compound & space group & case & method & remark & result \\
\hline
MgIrZn & I4mm & - & GGA-PBEsol & - & volume 14.7 A^3/atom \\
hafnium orthosilicate & I4$_{1}$/amd & missing silicon atom (V$_{Si}$) & HSE & v_Si(-4) may not be converged; v_Si can rearrange into a lower defect; shallow levels aren't counted & lowest stable q -4 e \\
AgMgAsO$_{4}$ & I-4 & - & r²SCAN & - & average Bader volume of Ag 21.8 Å3; average Bader volume of Mg 5.3 Å3; average Bader volume of As 7.4 Å3; average Bader volume of O 17.6 Å3 \\
Hf$_{6}$RuBi$_{2}$ & P-62m & - & r²SCAN & - & V$_{zz}$ at the Ru nucleus 18.5 ×10²¹ V/m²; η$_{Q}$(Ru) 0.00; absolute value of eQV_zz/h at the ruthenium nucleus 206 MHz; position of the highest-frequency peak in the ruthenium NQR spectrum 61.7 MHz; V$_{zz}$ at the Bi nucleus -5.94 ×10²¹ V/m²; η$_{Q}$(Bi) 0.00 \\